Ba<sub>4</sub>Ta<sub>2</sub>O<sub>9</sub>(10-10)/monoclinic Al<sub>2</sub>O<sub>3</sub>(100) junction by r²SCAN+rVV10 → W<sub>sep</sub> 0.50 J/m2, shortest nearest-neighbor distance across the interface 1.93 angstrom, dipole-induced potential shift at the interface -2.33 eV
Ni<sub>2</sub>ZrSb (P6<sub>3</sub>/mmc) by r²SCAN → superconducting transition temperature for μ* = 0.10 2.2 K, superconducting transition temperature for μ* = 0.16 0.72 K